DFT results

PBEsol predicts that cubic ReO₃ (Pm-3m, cubic) has a volume of the conventional unit cell (Z = 1) of 52.61 Å³ and a volume per atom of 13.15 Å³.

r2SCAN gives TaNb₂W₃C₅ (Cm, monoclinic) a volume of the conventional unit cell (Z = 2) of 256.6 Å³ and a volume per atom of 11.66 Å³.

r2SCAN+rVV10 predicts that Cs₃CuCl₅ (P-1, triclinic) has a volume of the conventional unit cell (18 atoms) of 550.4 Å³.

vdW-DF2 predicts that demicheleite-(I) (BiSI) (Pnma) has a volume of the conventional unit cell (Z = 4) of 433.1 Å³.

r2SCAN+rVV10 predicts that YO (P4/nmm, tetragonal) has a volume of the conventional unit cell of 84.20 Å³, a number of atoms in the cell of 4 and a volume per atom of 21.05 Å³.

r2SCAN gives Ca2TaSi6N11 (P4bm) a volume of the conventional unit cell (Z = 2) of 456.8 Å³.

r2SCAN gives SnPb₂Se₃ (P-3m1, trigonal) a volume of the conventional unit cell (6 atoms) of 172.6 Å³.

vdW-DF2 predicts that Hf₂InC MAX phase has a volume of the conventional unit cell of 150.6 Å³ and a number of formula units Z of 2.

Stillinger-Weber (force field) predicts that Cd₂Zn₂S₃Se (Pm, monoclinic) has a volume of the conventional unit cell of 183.1 Å³ and a number of formula units Z of 1.

PBEsol predicts that L12 NbRh₃ has a volume of the conventional unit cell of 56.88 Å³ and a number of formula units Z of 1.

SOGGA gives ZrNb₃C₄ (Cmmm, orthorhombic) a volume of the conventional unit cell (16 atoms) of 180.8 Å³ and a volume per atom of 11.30 Å³.

PBE gives HfZrTiN₃ (P3m1, trigonal) a volume of the conventional unit cell (Z = 1) of 67.05 Å³.

HSE06 gives AgZn₂InSe₄ (I-42m, tetragonal) a volume of the conventional unit cell (Z = 2) of 409.1 Å³.

r2SCAN+D4 predicts that TlSiS₃ (P-31m, trigonal) has a volume of the conventional unit cell of 228.1 Å³ and a number of formula units Z of 2.

r2SCAN+rVV10 predicts that KMg₄P₃ (R-3m, rhombohedral) has a volume of the conventional unit cell (hexagonal axes) of 552.2 Å³ and a number of formula units Z of 3.

r2SCAN gives Mg₂Ta₂Ru₃ (I4/mmm, tetragonal) a volume of the conventional unit cell of 229.5 Å³ and a number of atoms in the cell of 14.

r2SCAN+D3(BJ) gives C10H12P2O4 (P-1) a volume of the conventional unit cell (Z = 1) of 293.0 Å³.

r2SCAN predicts that ScAgAu₂Zn₂ (P-3m1, trigonal) has a volume of the conventional unit cell of 102.7 Å³, a number of atoms in the cell of 6 and a volume per atom of 17.12 Å³.

r2SCAN predicts that MoPt₂Ag (P4/mmm, tetragonal) has a volume of the conventional unit cell of 62.70 Å³, a number of formula units Z of 1 and a volume per atom of 15.67 Å³.

HSE06 predicts that GePb₂C₂Sn (I-4m2, tetragonal) has a volume of the conventional unit cell (12 atoms) of 262.8 Å³ and a volume per atom of 21.90 Å³.

GAM predicts that K₅PdAgO₂ (P4/mmm, tetragonal) has a volume of the conventional unit cell (Z = 1) of 280.6 Å³.

PBE predicts that MnZnPd₂ (Pmmm, orthorhombic) has a volume of the conventional unit cell of 58.98 Å³ and a number of formula units Z of 1.

MACE-MPA-0 (machine-learned potential) predicts that Hg₂Sn₂S₂TeSe (Pmm2, orthorhombic) has a volume of the conventional unit cell of 430.9 Å³, a number of formula units Z of 2 and a volume per atom of 26.93 Å³.

PBEsol predicts that Pt2CuAl (P4/mmm) has a volume of the conventional unit cell of 54.44 Å³ and a number of atoms in the cell of 4.